According to OFR2, ordered Mg₂CuSn₀.₅Ge₀.₅ [P-6m2, hexagonal] has an enthalpy of formation of -0.01 eV/atom.
At the DFT-r2SCAN level, Ti₃Au₅ [P4/mmm, tetragonal] (applied [001]–[100] shear of +0.75%) shows a calculated energy gap of 0.00 eV.
According to r2SCAN+U, the (001) surface of NiGa2O4 [P4122] (ending in half a plane of Ga over NiGaO4, from the bulk band edges) has a VBM depth below vacuum of 6.27 eV.
According to r2SCAN+SOC, Ca₂AgScTe₄ [P2/m, monoclinic] (remark: The undoped crystal's own electrons and holes change the coefficient by 10 μV/K or more up to 10¹⁹ per cm³ at 600 K and up to 10²⁰ at 900 K, and the second set's often at heavier doping and lower temperature too. Those values, of which some even have their sign reversed, hang on the gap, and on giving electrons and holes the same relaxation time. r2SCAN usually makes a gap too narrow. HSE06 gives these bands a gap of 0.77 eV) has a 300 K thermoelectric power (TEP) without doping of -8 μV/K, a 600 K thermoelectric power (TEP) without doping of -22 μV/K and a 900 K thermoelectric power (TEP) without doping of -37 μV/K.
At the r2SCAN+rVV10 level, Cs₂PbPuSe₄ [P2/m, monoclinic] shows an electron effective mass for density of states calculations of 6.0 m_0, an effective density of states at the conduction band edge at room temperature of 3.6e+20 cm⁻³, a CB1–CB2 separation within the CBM spin channel of 0.05 eV, a mh of 0.97 m_0, an effective hole mass for density of states calculations of 1.1 m_0 and a valence-band effective DOS at room temperature of 2.8e+19 cm⁻³.
At the PET-OMat-S (machine-learned potential) level, CuHf₂As₃ [P-4m2, tetragonal] shows a Hill shear modulus of 32.41 GPa, a polycrystalline Young's modulus (Hill) of 88.43 GPa, a C11 of 155.9 GPa, a C12 of 93.63 GPa, a C13 of 82.05 GPa and a C33 of 149.6 GPa.
At the r2SCAN+SOC level, conduction-band electrons in BiNb₃O₉ [P2₁/m, monoclinic] shows a Seebeck coefficient α for a doping density of 1e+18/cm³ at 900 K of -751 μV/K, a Seebeck coefficient α for a doping density of 1e+19/cm³ at 900 K of -553 μV/K, a Seebeck coefficient α for a doping density of 1e+20/cm³ at 900 K of -356 μV/K and a Seebeck coefficient α for a doping density of 1e+21/cm³ at 900 K of -165 μV/K.
According to MS-B86bl, NbNi2Rh3Al2 [P3m1] (on the lattice of NbNi2Cu3Al2) has a calculated energy gap of 0.00 eV.